{"compound": "Mg2MnHf3Ir6", "space_group": "Immm, orthorhombic", "method": "PET-OMat-S (machine-learned potential)", "wavenumber of the lowest-lying optical phonon at the Brillouin zone centre (negative if imaginary) [cm^-1]": 75.97}
{"compound": "TlNp2F8", "space_group": "C2/m, monoclinic", "method": "r²SCAN+U", "average QTAIM atomic volume of Tl [Å3]": 27.6, "average QTAIM atomic volume of Np [Å3]": 16.6, "average QTAIM atomic volume of F [Å3]": 14.3}
{"compound": "YAgS2", "space_group": "P2/m, monoclinic", "method": "hybrid DFT (HSE06)", "theoretical direct gap Eg,dir [eV]": 3.016}
{"compound": "SbAsSe3", "space_group": "Pnma, orthorhombic", "system": "start: r²SCAN", "method": "GW (G₀W₀@r²SCAN)", "theoretical bandgap energy [eV]": 0.98}
{"compound": "LiCaCl3", "space_group": "R3c, rhombohedral", "system": "neutral Ca vacancy, 40-atom cell, from the pure elements", "method": "DFT-PBEsol", "defect formation enthalpy ΔHf [eV]": 9.83}
{"compound": "P63/mmc Re(10-10) on P42/mnm MgF2(101)", "method": "r²SCAN+rVV10", "remark": "this method failed a lab check: work of separation", "W_sep [J/m²]": 1.10}
{"compound": "cubic LaNiO3", "method": "r²SCAN+U", "bare Drude plasma energy [eV]": 3.45, "lowest plasmon energy [eV]": 10.31, "percentage of solar radiation absorbed by an opaque slab [%]": 68, "daylight transmittance of a 10 nm film [%]": 78, "average interband contribution to Im(ε) in the 800–2500 nm range": 5.1}
{"compound": "TlAgHg2S4", "space_group": "I-42m, tetragonal", "method": "r²SCAN+rVV10", "density of states at the Fermi energy including spin-orbit interaction [per eV per atom]": 0.002}
{"compound": "SrTaF7", "space_group": "P21/m", "system": "electrons", "method": "r²SCAN + spin-orbit coupling", "remark": "The electrons are so heavy that they may hop rather than move in bands, which the calculation assumes", "Seebeck coefficient at room temperature and a carrier concentration of 1e+18 cm⁻³ [uV/K]": -799, "Seebeck coefficient at room temperature and a carrier concentration of 1e+19 cm⁻³ [uV/K]": -600, "Seebeck coefficient at room temperature and a carrier concentration of 1e+20 cm⁻³ [uV/K]": -402, "Seebeck coefficient at room temperature and a carrier concentration of 1e+21 cm⁻³ [uV/K]": -201}
{"compound": "Ti3Zn2Al2", "space_group": "Immm, orthorhombic", "method": "DFT (r2SCAN)", "3d-projected local density of states at the Fermi level per eV per titanium atom": 0.97, "3d-projected local density of states at the Fermi level per eV per zinc atom": 0.015, "3p-projected local density of states at the Fermi level per eV per aluminum atom": 0.14}
{"compound": "MgNb2Co3Bi3", "space_group": "Cc, monoclinic", "method": "DFT (r2SCAN)", "elastic constant C46 [GPa]": 12.5}
{"compound": "Ni7Si2Sb", "space_group": "I4/mmm, tetragonal", "method": "DFT (r2SCAN)", "volume per atom [Å³/atom]": 12.3}
{"compound": "ordered Cd0.5Hg0.5S0.5Se0.5", "space_group": "P3m1, trigonal", "method": "DFT-PBEsol", "wavenumber of the lowest-lying optical phonon at the Brillouin zone centre (negative if imaginary) [cm^-1]": 18.02}
{"compound": "Pm-3m ThTe(100) on I4/mmm Ca4Bi2O(001)", "method": "r²SCAN+rVV10", "remark": "this method failed a lab check: work of separation", "W_sep [J/m²]": 1.09}
{"compound": "C16H6F10N2", "space_group": "P-1, triclinic", "method": "r²SCAN+rVV10", "hole mass mh at 14 degrees from [01−1] [m_0]": 1.7, "hole mass mh at 24 degrees from [111] [m_0]": 2.7, "hole mass mh at 17 degrees from [1−10] [m_0]": 6.9}
{"compound": "Fr3HI2", "space_group": "P-3m1, trigonal", "method": "r²SCAN+rVV10", "electron band mass [m_0]": 0.47}
{"compound": "Ti2Ta4Nb", "space_group": "P-1, triclinic", "method": "DFT (r2SCAN)", "bare Drude plasma energy [eV]": 4.62, "minimum principal-axis bare plasma energy ħω_p,min [eV]": 4.47, "lowest plasmon energy [eV]": 20.38, "negative of the ratio of the real to the imaginary part of the permittivity at 633 nm": 0.37, "percentage of solar radiation absorbed by an opaque slab [%]": 34, "daylight transmittance of a 10 nm film [%]": 31}
{"compound": "Au2TiAl", "space_group": "Fm-3m, cubic", "method": "DFT-PBEsol", "theoretical density [g/cc]": 12.01, "average nearest-neighbour interatomic distance [angstrom]": 2.761, "lattice parameter along the a axis [angstrom]": 6.377, "average Au-site bond length (8 nearest neighbors) [angstrom]": 2.761}
{"compound": "Mg4RhAu", "space_group": "C2/m", "method": "DFT (r2SCAN)", "density of states at the Fermi energy including spin-orbit interaction [per eV per atom]": 0.30}
{"compound": "NiIr2Zn4", "space_group": "I4/mmm, tetragonal", "method": "DFT (r2SCAN)", "lightness in the CIE L*a*b* color space": 81, "a* value": 2, "b* (CIELAB color)": 1, "CIELAB chroma C*": 3}
{"compound": "CsMnHfS3", "space_group": "Cmcm", "method": "hybrid DFT (HSE06)", "theoretical single-spin-channel band gap [eV]": 2.10}
{"compound": "Ag2Al", "space_group": "P2_1/m, monoclinic", "method": "HISS", "volume per atom [Å³/atom]": 16.8}
{"compound": "ordered In0.2Al0.8As0.8Sb0.2", "space_group": "I-4m2, tetragonal", "system": "at 2 GPa", "method": "DFT (r2SCAN)", "strong-absorption onset (α = 10 μm⁻¹) [eV]": 2.670, "R at 589 nm [%]": 30.94, "n at 589 nm": 3.505, "extinction coefficient k at 589 nm": 0.078, "n at 193 nm": 1.293, "extinction coefficient k at 193 nm": 2.739}
{"compound": "cubic NiMnSb(110) with a bcc Ta(110) overlayer", "method": "r²SCAN+rVV10", "W_sep [J/m²]": 3.53, "shortest nearest-neighbor distance across the interface [angstrom]": 2.56, "contact potential difference Φ(Ta) − Φ(NiMnSb) [eV]": 0.31}
{"compound": "Sn4SeS3", "space_group": "Pm", "method": "hybrid DFT (HSE06)", "lattice parameter along the a axis [angstrom]": 6.061, "b-axis length [angstrom]": 4.053, "unit cell dimension c [angstrom]": 8.742, "theoretical density [g/cc]": 5.287, "average nearest-neighbour interatomic distance [angstrom]": 2.646, "β (conventional cell) [°]": 108.1}
{"compound": "RuRh5", "space_group": "P4/mmm, tetragonal", "method": "DFT (r2SCAN)", "shear modulus [GPa]": 175, "Young's modulus [GPa]": 438, "Poisson ratio (ν)": 0.25, "theoretical density [g/cc]": 12.5, "bulk modulus [GPa]": 291, "universal anisotropy index A^U": 0.24}
{"compound": "Ba2GdAg5Se6", "space_group": "C2/m", "method": "r²SCAN+rVV10 shifted to the HSE06 gap", "theoretical blueshift of the absorption onset from the bandgap [eV]": 0.32, "lowest photon energy with direct absorption coefficient α_dir ≥ 10 μm⁻¹ [eV]": 2.85, "coefficient of direct absorption for 589 nm light [per μm]": 0.29, "ideal PCE at 0.5 μm absorber thickness (direct transitions only) [%]": 15.7}
{"compound": "filled skutterudite BaRu4Sb12", "method": "DFT (r2SCAN)", "bulk modulus [GPa]": 100}
{"compound": "MgCoAs2O7", "space_group": "P2_1/c, monoclinic", "method": "r²SCAN+U", "b-axis hole mass mh,b [m_0]": 10, "hole mass mh at 16 degrees from [10−1] [m_0]": 11}
{"compound": "ordered Mg0.2Cd0.4Hg0.4S", "space_group": "R3m, rhombohedral", "method": "DFT-PBEsol", "electron band mass [m_0]": 0.07}
{"compound": "melt-quenched amorphous Al50N50", "system": "As substituting for Al", "method": "hybrid DFT (HSE06)", "remark": "this method missed its lab check in oxides; a learned potential made the glass; only 3 of 6 sites gave a value", "standard deviation over sites of the vertical charge transition level above the VBM, charge 0 to +1 [eV]": 0.50}
{"compound": "SrNd2O4", "space_group": "Fd-3m, cubic", "method": "PBEsol, with the gap widened to HSE06's", "remark": "4f levels left out", "ion-clamped dielectric constant (Eg increased to the HSE06 value)": 3.5, "static dielectric constant ε0 with a scissor correction to the HSE06 gap": 17.7}